formula & symmetry & theory & result \\
\hline
EuMnSbF & P4/nmm, No. 129 & r2SCAN meta-GGA & size of the Mn NMR quadrupolar coupling C_Q 6.12 MHz; highest-frequency Mn NQR line 1.80 MHz; main component V_zz of the EFG tensor at Sb -3.44 ×10²¹ V/m²; EFG asymmetry parameter η at the Sb site 0.28; size of the Sb NMR quadrupolar coupling C_Q 45.2 MHz; highest-frequency Sb NQR line 13.4 MHz \\
Y₆CuAl₂ & P4₂/mnm, No. 136 & r2SCAN meta-GGA & size of the Al NMR quadrupolar coupling C_Q 2.17 MHz; highest-frequency Al NQR line 0.649 MHz \\
BaSrAg & C2/m & r2SCAN meta-GGA & size of the Sr NMR quadrupolar coupling C_Q 11.8 MHz; highest-frequency Sr NQR line 1.89 MHz; main component V_zz of the EFG tensor at Ag -4.18 ×10²¹ V/m²; EFG asymmetry parameter η at the Ag site 0.58 \\
KNaAs₂O₆ & C2/c, No. 15 & r2SCAN meta-GGA & size of the Na NMR quadrupolar coupling C_Q 4.64 MHz; highest-frequency Na NQR line 2.33 MHz; main component V_zz of the EFG tensor at As -19.7 ×10²¹ V/m²; EFG asymmetry parameter η at the As site 0.53; size of the As NMR quadrupolar coupling C_Q 148 MHz; highest-frequency As NQR line 77.4 MHz \\